First-principles data

Task: estimate the PBEsol result for NbPd4 (space group I4/m, #87) (under biaxial strain of -1.5% in the (001) plane).
Answer: softest optical mode frequency at q = 0 (negative if unstable) 141.9 1/cm

Q: What does r2SCAN give for AlF6Ir (space group R-3, #148)?
A: The softest optical mode frequency at q = 0 (negative if unstable) is 171.5 1/cm.

Task: estimate the HSE06 result for Cs4Na2Li2TeSe3 (space group Fmm2) (at 6 GPa).
Answer: softest optical mode frequency at q = 0 (negative if unstable) 52.89 1/cm

Q: What does PBEsol give for LuN3Y2 (space group Imm2, #44)?
A: The softest optical mode frequency at q = 0 (negative if unstable) is 115.2 1/cm, the relative permittivity ε_r (electronic contribution, averaged over directions) is 6.678 and the long-wavelength index of refraction (isotropic average) is 2.584.

Q: What does HSE06 give for luzonite (AsCu3S4)?
A: The softest optical mode frequency at q = 0 (negative if unstable) is 68.65 1/cm.

Q: What does PBEsol give for CsCl-type MnPd (under biaxial strain of +1.2% in the (001) plane) (remark: not the ground state)?
A: The softest optical mode frequency at q = 0 (negative if unstable) is 203.8 1/cm.

Task: estimate the r2SCAN result for AsBr3Ca3 (space group Pm-3m, #221).
Answer: softest optical mode frequency at q = 0 (negative if unstable) 44.90 1/cm, relative permittivity ε_r (electronic contribution, averaged over directions) 4.530, long-wavelength index of refraction (isotropic average) 2.128 and extraordinary minus ordinary refractive index 0.000

Task: estimate the r2SCAN result for AlBN2 (space group Pmn2_1, #31) (at 8 gigapascals).
Answer: softest optical mode frequency at q = 0 (negative if unstable) 296.9 1/cm, isotropic average of the lattice thermal conductivity tensor at 300 K 90.36 W/m·K and average κ_L at 300 K (isotopically pure) 92.67 W/m·K

Q: What does r2SCAN give for Br5In2K3 (space group I4/mmm, #139)?
A: The softest optical mode frequency at q = 0 (negative if unstable) is 11.79 1/cm.

Task: estimate the SevenNet-l3i5+D3(BJ) (machine-learned potential) result for AgCN (silver(I) cyanide) (space group P6mm, #183).
Answer: softest optical mode frequency at q = 0 (negative if unstable) 126.8 1/cm

Task: estimate the PET-OMat-S+D3(BJ) (machine-learned potential) result for CdMg2O4Zn (space group P-4m2, #115).
Answer: softest optical mode frequency at q = 0 (negative if unstable) 75.60 1/cm, isotropic average of the lattice thermal conductivity tensor at 300 K 20.60 W/m·K, in-plane (⊥ c) lattice thermal conductivity at 300 K 25.81 W/m·K, c-axis phonon thermal conductivity κ_ph at T = 300 K 10.18 W/m·K and average κ_L at 300 K (isotopically pure) 21.97 W/m·K

Task: estimate the PBEsol result for Mg4Cd2TeSe5 (space group P1) (-2% uniaxial strain along [001]).
Answer: softest optical mode frequency at q = 0 (negative if unstable) 37.12 1/cm, relative permittivity ε_r (electronic contribution, averaged over directions) 5.703 and long-wavelength index of refraction (isotropic average) 2.388

Q: What does PBEsol give for C11b AlCr2 (uniaxial [100] strain of -2%)?
A: The softest optical mode frequency at q = 0 (negative if unstable) is 219.1 1/cm.

Task: estimate the PBEsol result for Ir2ScZr (space group P4/mmm, #123).
Answer: softest optical mode frequency at q = 0 (negative if unstable) 84.68 1/cm

Task: estimate the MACE-MPA-0 (machine-learned potential) result for Ru3Pd3Ge2Si (space group Amm2) (remark: doubtful: it relaxed to a cell whose proportions differ from the given one's by over 8%).
Answer: softest optical mode frequency at q = 0 (negative if unstable) 52.80 1/cm

Q: What does r2SCAN give for AlAu3GaSb5 (space group R3m, #160) (lattice fixed to that of In3GaAlSb5)?
A: The softest optical mode frequency at q = 0 (negative if unstable) is 15.10 1/cm.